First-principles data

Within DFT (r2SCAN), Zn3InAlO6 (space group R3m) is found to have an electron DOS effective mass of 0.28 m_0, a N_c at room temperature of 3.7e+18 cm^-3, an energy separation to the next conduction band of 1.50 eV, a hole effective mass of 2.3 m_0, a hole density-of-states effective mass of 4.3 m_0 and an effective density of states at the valence band edge at room temperature of 2.2e+20 cm^-3.